{"formula": "Li2SmErSe4", "sg": "P2/m, no. 10", "xc": "r2SCAN meta-GGA", "distance to the next valence band [eV]": 0.04}
{"formula": "laurionite-type barium hydroxide chloride", "xc": "r2SCAN meta-GGA", "distance to the next valence band [eV]": 0.00}
{"formula": "CaCeY2N4", "sg": "P2/m", "xc": "r2SCAN meta-GGA", "distance to the next valence band [eV]": 0.00}
{"formula": "FrRbAu2", "sg": "Amm2, no. 38", "xc": "r2SCAN meta-GGA", "distance to the next valence band [eV]": 2.42}